At the r2SCAN level, BaSrBiScO6 (R3) shows a M_tot per f.u. of 0.00 μB.
At the r2SCAN level, NaPaF5 (C2/c) shows a total spin moment of 0.00 μB/formula unit.
At the r2SCAN level, BiSc6Se4 (Cmcm) shows a magnetic moment of 0.00 μB/formula unit.
According to r2SCAN, NaTiVS4 (Cm) has a net moment of 0.00 μB/formula unit.
At the r2SCAN level, MnPt(CN)2 (C2/m) shows a total magnetic moment of 0.00 μB per formula unit.
According to r2SCAN+U, Li2NiMn2TiO8 (C2/m) has a total magnetic moment of 0.00 μB per formula unit.
At the r2SCAN level, LaFe4P12 (Im-3) shows a net magnetic moment of 0.00 μB per formula unit.
According to r2SCAN, Ag6GeO4I2 (R3) has a total magnetic moment of 0.00 μB per formula unit.
At the r2SCAN level, CaNiRuB2 (I-4m2) shows a magnetic moment of 0.00 μB per formula unit.
According to rVV10, Fe2P2S3Se3 (Cm) (remark: another spin order may be lower) has a magnetic moment of 7.39 μB per formula unit.
At the HSE06 level, SrIn2SnO6 (R3) shows a magnetic moment of 0.00 μB per formula unit.
According to r2SCAN, CsMo(CO3)2 (R-3) has a magnetic moment of 0.00 μB/formula unit.
According to r2SCAN+rVV10, C30H30Gd2N2O16 (P-1) has a total spin moment of 7.00 μB per formula unit.
According to HSE06, Zn2SiO4-I has a net moment per formula unit of 0.00 μB.
At the r2SCAN+SOC level, VCoSi (P-62m) shows a magnetic moment of 1.27 μB per formula unit.
At the OFR2 level, Ni2VGa (Fm-3m) shows a total magnetic moment of 0.00 μB per formula unit.
According to r2SCAN, OsGe2 (P4/mmm) has a total magnetic moment of 0.00 μB/formula unit.
According to r2SCAN, HfCoRu2Al2 (P-3m1) has a total magnetic moment of 0.00 μB per formula unit.
According to r2SCAN+rVV10, MgSnN2 (R-3m) has a magnetic moment per formula unit of 0.00 μB.
According to r2SCAN, Mn7Co (R-3m) (remark: another spin order may be lower) has a magnetic moment per formula unit of 28.16 μB.
According to r2SCAN0, BaHfSi3O9 (P-6c2) has a net moment per formula unit of 0.00 μB.
At the r2SCAN+U+rVV10 level, CoSnO4 (P2/m) shows a total spin moment of 0.23 μB per formula unit.
At the r2SCAN level, BaSiO3 (P2_12_12_1) shows a total spin moment of 0.00 μB per formula unit.
At the r2SCAN+rVV10 level, Mn3FeBC3 (Pm) (remark: another spin order may be lower) shows a total spin moment of 9.14 μB/formula unit.